Task: estimate the r²SCAN result for glassy W69Y31 (remark: a learned potential made the glass; this method failed its lab check).
Answer: total thermal conductivity at 300 K 4.73 W/(m K), electronic thermal conductivity at 300 K 4.27 W/(m K) and vibrational thermal conductivity at 300 K 0.46 W/(m K)

Q: What does r2SCAN+rVV10 with HSE06 band edges give for Ba replacing Sr in rock-salt SrS (under the most favorable growth conditions for the defect)?
A: The formation energy with Fermi level in mid gap is 0.32 eV.